Calculated properties

When interstitial H in W$_2$SeS$_3$ (space group Cmce) is calculated with r²SCAN+rVV10, against HSE06's band edges, the defect's deepest level, from the nearer band edge is 0.39 eV, the defect's donor level, below the conduction-band bottom is 0.39 eV, the defect's acceptor level, above the valence-band top is 1.16 eV and the formation energy of interstitial H⁺ at the valence-band top is 1.30 eV.
When interstitial H in In4Sb3As (space group P-43m) is calculated with a hydrogen-like model (on r²SCAN+rVV10's band mass) (remark: a hydrogen-like estimate), the defect's deepest level, from the nearer band edge is 0.00 eV and the defect's donor level, below the conduction-band bottom is 0.00 eV.